vdW-DF-cx run on tetragonal GeS2 in I-42d finished: volume of the conventional unit cell = 276.7 Å³, number of formula units Z = 4
MACE-MPA-0 (machine-learned potential) run on Mg2Cd2ZnO5 in Cm finished: volume of the conventional unit cell = 279.0 Å³, number of formula units Z = 2